First-principles data

Formula; Symmetry; Method; Result
orthorhombic Y3RhPt2 intermetallic; Cmmm; DFT-r2SCAN; "closest Y–Rh contact distance 2.95 Å; closest Y–Pt contact distance 2.99 Å"
rhombohedral Nb3W2Mo2 intermetallic; R-3m; DFT-r2SCAN; "closest W–Mo contact distance 2.75 Å; shortest Nb–Nb distance 2.76 Å; closest Nb–Mo contact distance 2.77 Å"
orthorhombic TmCd3 intermetallic; Cmcm; DFT-r2SCAN; "shortest Cd–Cd distance 2.97 Å; closest Tm–Cd contact distance 3.14 Å"
C14H16CoN6O4S2; P-1; r²SCAN+rVV10; "closest C–S contact distance 1.63 Å; closest Co–N contact distance 2.06 Å"
monoclinic LiNbSiO5; C2/c; DFT-r2SCAN; "closest Si–O contact distance 1.63 Å; closest Li–O contact distance 1.92 Å; closest Nb–O contact distance 1.95 Å"
Tl3TbBi2Se6; C2/m; r²SCAN+rVV10; "closest Tb–Se contact distance 2.89 Å; closest Bi–Se contact distance 2.94 Å; closest Tl–Se contact distance 3.25 Å"
trigonal PbHfV2O8 (lead hafnium vanadium oxide); P-3m1; DFT-r2SCAN; "closest V–O contact distance 1.63 Å; closest Hf–O contact distance 2.06 Å; closest Pb–O contact distance 2.66 Å"
trigonal BaRhTaO6 (barium rhodium tantalum oxide); P312; DFT-r2SCAN; "closest Rh–O contact distance 1.96 Å; closest Ta–O contact distance 1.99 Å; closest Ba–O contact distance 2.70 Å"
trigonal ZnMn2O6 (zinc manganese oxide); P-31m; r²SCAN+U; "closest Mn–O contact distance 1.88 Å; closest Zn–O contact distance 2.07 Å"
Ni2MnSe6; C2/m; r²SCAN+rVV10; "closest Ni–Se contact distance 2.36 Å; closest Mn–Se contact distance 2.47 Å"
monoclinic Bi3GaSb2O11; Pc; DFT-r2SCAN; "closest Ga–O contact distance 1.94 Å; closest Sb–O contact distance 1.97 Å; closest Bi–O contact distance 2.15 Å"
trigonal LaMgPd2Zn2 intermetallic; P-3m1; DFT-r2SCAN; "closest Pd–Zn contact distance 2.56 Å; closest Mg–Zn contact distance 2.86 Å; closest La–Pd contact distance 3.29 Å"
orthorhombic La2Cu3Si (lanthanum copper silicide); Fmmm; DFT-r2SCAN; "closest Cu–Si contact distance 2.39 Å; closest La–Cu contact distance 3.16 Å"
cubic Cs2LiYbAt6; Fm-3m; r²SCAN+rVV10; "closest Li–At contact distance 2.99 Å; closest Yb–At contact distance 3.08 Å; closest Cs–At contact distance 4.30 Å"
rhombohedral ZnMn4S8 (zinc manganese sulfide); R-3m; DFT-r2SCAN; "closest Mn–S contact distance 2.36 Å; closest Zn–S contact distance 2.46 Å"
tetragonal Sc2NbMn5B2 (scandium niobium manganese boride); P4/mbm; DFT-r2SCAN; "closest Mn–B contact distance 2.18 Å; closest Nb–Mn contact distance 2.66 Å; closest Sc–B contact distance 2.69 Å"
BiNbO4; C2/c; DFT-r2SCAN; "closest Nb–O contact distance 1.87 Å; closest Bi–O contact distance 2.37 Å"
Cu11Ga9; P2/m; DFT-r2SCAN; "shortest Cu–Cu distance 2.41 Å; closest Cu–Ga contact distance 2.42 Å"
betaII-lithium manganese orthosilicate; -; r²SCAN+U; "closest Si–O contact distance 1.64 Å; closest Li–O contact distance 1.94 Å; closest Mn–O contact distance 2.06 Å"
monoclinic C10H8CaO11Zn; P2/c; r²SCAN+rVV10; "closest H–O contact distance 0.97 Å; closest H–C contact distance 1.08 Å; closest C–O contact distance 1.23 Å; shortest C–C distance 1.39 Å; closest Zn–O contact distance 1.96 Å; closest Ca–O contact distance 2.34 Å"
C14H18N2Ni2O14; P-1; r²SCAN+U+rVV10; "closest H–O contact distance 0.97 Å; closest H–C contact distance 1.08 Å; closest C–O contact distance 1.25 Å; closest N–C contact distance 1.33 Å; shortest C–C distance 1.38 Å; closest Ni–O contact distance 2.02 Å"
Pt2Cu5Au; I4/mmm; DFT-r2SCAN; "closest Cu–Au contact distance 2.63 Å; shortest Cu–Cu distance 2.63 Å; closest Pt–Cu contact distance 2.63 Å"
Cr5Rh; Cmmm; DFT-r2SCAN; "shortest Cr–Cr distance 2.57 Å; closest Cr–Rh contact distance 2.59 Å"
Sr3SbI3; Pm-3m; r²SCAN+rVV10; "closest Sr–I contact distance 3.32 Å; closest Sr–Sb contact distance 3.32 Å"